Computed values

When Zn₂V₂O₇ (P1̄, triclinic) is calculated with r²SCAN, the unit-cell volume is 255.0 Å³ and the number of atoms in the cell is 22.
We ran r²SCAN on h-ScN (P63/mmc) and found that its unit cell volume (4 atoms) is 53.57 Å³.
We ran vdW-DF2 on Pt₆HfGe₄ (P6̄m2, hexagonal) and found that its unit cell volume (11 atoms) is 211.6 Å³.
We ran r2SCAN+rVV10 on LaNiSnH2 (P63/mmc) and found that its unit-cell volume (Z = 2) is 146.0 Å³.
We ran SevenNet-0 (machine-learned potential) on Ruddlesden-Popper Sr2ZrO4 (I4/mmm) and found that its cell volume (14 atoms) is 223.6 Å³.
We ran r²SCAN on KRuInH₆ (P312, trigonal) and found that its volume of the conventional unit cell is 116.5 Å³, its number of atoms in the cell is 9 and its volume per atom is 12.94 Å³.
When Zr₃CN₂ (Immm, orthorhombic) is calculated with GGA-PBE, the volume of the conventional unit cell (Z = 2) is 149.5 Å³ and the volume per atom is 12.46 Å³.
When Zr4In (I4/m) is calculated with MACE-MPA-0 (machine-learned potential), the cell volume is 224.6 Å³ and the number of formula units Z is 2.